Calculated properties

CoTa5 [P4/mmm, no. 123] by PBEsol+DMFT -> electronic specific-heat coefficient γ 15.756 mJ/(mol K²)
Nb6ON5 [I4/mmm] by PBEsol+DMFT -> electronic specific-heat coefficient γ 19.68 mJ/(mol K²)